Calculated properties

Q: What does r2SCAN with spin–orbit coupling give for conduction-band electrons in rhombohedral rhodium trifluoride (R-3c) (remark: The undoped crystal's own electrons and holes change the coefficient by 10 μV/K or more up to 10¹⁸ per cm³ at 900 K, and the second set's often at heavier doping and lower temperature too. Those values hang on the gap, and on giving electrons and holes the same relaxation time. r2SCAN usually makes a gap too narrow. HSE06 gives these bands a gap of 3.12 eV)?
A: The Seebeck coefficient at 600 K (doping 1e+18 per cm³) is -859 μV/K, the Seebeck coefficient at 600 K (doping 1e+19 per cm³) is -661 μV/K, the Seebeck coefficient at 600 K (doping 1e+20 per cm³) is -462 μV/K and the Seebeck coefficient at 600 K (doping 1e+21 per cm³) is -266 μV/K.

Q: What does r2SCAN+U and HSE06 give for rhombohedral Al2VO(BO3)2 (R32) (remark: signs depend on the cell's orientation)?
A: The piezoelectric stress coefficient (e11) is -0.18 C/m² and the piezoelectric stress coefficient (e14) is -0.01 C/m².